Computed values

Within r²SCAN+rVV10, KAg2PSe3S (Cm) is found to have an electron effective mass at 12° from the a axis of 0.28 m0 and an effective mass of electrons in the plane perpendicular to that direction of 0.19 m0. Within r²SCAN+U, CaMn2O4-type Mn3O4 is found to have a m_e* along c of 0.87 m0, an effective mass of electrons along the crystallographic b axis of 4.9 m0 and a m_e* along a of 7.3 m0. Within r²SCAN+rVV10, C2H2BNF4 (P2_1) is found to have a m_e* (7° from a*) of 8.9 m0, an effective mass of electrons along the crystallographic b axis of 15 m0 and an electron effective mass at 7° from the c axis of 21 m0. Within r2SCAN, SrUO2N (I4/mcm) is found to have an in-plane electron effective mass m*_ab of 1.6 m0 and a m_e* along c of 5.5 m0. Within r²SCAN+U, RaSrCo2O6 (Amm2) is found to have a m_e* along a of 7.0 m0. CsRuHBr6 (P-1) was studied in r²SCAN+rVV10, where its effective mass of electrons at an angle of 13° to [01−1] equals 30 m0 and its effective mass of electrons at an angle of 20° to [1−1−1] equals 35 m0. Within r²SCAN+U, MgV2(PO4)2(OH)2 (P-1) is found to have an electron effective mass at 4° from the a axis of 16 m0. YMgFe2O6 (P1) was studied in r²SCAN+U, where its electron effective mass at 4° from the c axis equals 0.74 m0, its effective mass of electrons at an angle of 6° to [110] equals 1.3 m0 and its effective mass of electrons at an angle of 8° to [1−10] equals 3.2 m0. Within r²SCAN+U+rVV10, CdCl2-type CoCl2 is found to have an in-plane electron effective mass m*_ab of 11 m0. Within r2SCAN, Pa3NpN7 (Cmcm) is found to have a m_e* along c of 2.1 m0, an effective mass of electrons along the crystallographic b axis of 3.5 m0 and a m_e* along a of 6.3 m0. Within r2SCAN, TmYO2(OH)2 (Pm) is found to have an effective mass of electrons along the crystallographic b axis of 0.42 m0, a m_e* (8° from a*) of 0.52 m0 and an electron effective mass at 8° from the c axis of 0.58 m0. Within r2SCAN, SrRuF6 (P-1) is found to have an electron effective mass at 15° from the a axis of 4.8 m0, an effective mass of electrons at an angle of 20° to [011] of 7.9 m0 and an effective mass of electrons at an angle of 22° to [01−1] of 11 m0.